1. Zn₄O₃Se (I4̄2m): r2SCAN meta-GGA net moment 0.00 μB/formula unit
2. KSnBi (P6₃mc): HSE06 hybrid DFT net moment 0.00 μB/formula unit
3. MgNi₃O₄ (P6₃mc): r2SCAN+U net moment 0.00 μB/formula unit
4. TlCd₁₅Be₄S₂₀ (P1): r2SCANh net moment 0.00 μB/formula unit
5. Y₂ZrNi₉ (R3̄m): r2SCAN meta-GGA net moment 1.48 μB/formula unit
6. Pd₂AuH₂ (I4/mmm): r2SCAN meta-GGA net moment 0.00 μB/formula unit
7. Ti₄NiCo (P4/mmm): DFT (PBEsol) net moment 0.36 μB/formula unit
8. Pt₄NiGa (Cmmm): r2SCAN meta-GGA net moment 1.39 μB/formula unit
9. TiMn₂ (P6₃/mmc): PBE0 net moment 0.04 μB/formula unit
10. Cu₃Ga₅Sb₂S₆ (I4̄3m): r2SCAN meta-GGA net moment 0.00 μB/formula unit
11. RhOF (P2₁): r2SCAN meta-GGA net moment 0.00 μB/formula unit
12. Na2Ti2As2O (I4/mmm): PBE0 (remark: in its own antiferromagnetic order) net moment 0.00 μB/formula unit
13. Zr₂TiPd₂In₃ (Amm2): DFT (PBEsol) net moment 0.24 μB/formula unit
14. AgSbTe (C2/m): r2SCANh net moment 0.00 μB/formula unit
15. Fe₉Pb₂Ge₇ (P6/mmm): r2SCAN meta-GGA net moment 0.00 μB/formula unit
16. VMnP (P4/nmm): revTPSS (remark: doubtful; other calculations of this phase find no net moment) net moment 1.14 μB/formula unit
17. AlGe₃Si₆ (Imm2): r2SCAN meta-GGA net moment 0.00 μB/formula unit
18. Fe₃Co₄Mn₃ (P3m1): HSE06 hybrid DFT (remark: another spin order may be lower) net moment 28.20 μB/formula unit
19. La3GdPt4Bi4 (P-43m): r2SCAN meta-GGA (remark: another spin order may be lower) net moment 7.03 μB/formula unit
20. KAl2(PO4)2F·4H2O (Pba2): HSE06+D3 net moment 0.00 μB/formula unit
21. Pb₂FeCoO₆ (Fm3̄m): DFT (PBE) (remark: another spin order may be lower) net moment 4.78 μB/formula unit
22. cubic Sc₂O₃ (Ia3̄): r2SCANh net moment 0.00 μB/formula unit
23. Ba₃Cd₂Sb₄ (C2/m): r2SCAN meta-GGA net moment 0.00 μB/formula unit
24. Ba14AcBi6In6TaO42 (R-3): r2SCANh net moment 0.00 μB/formula unit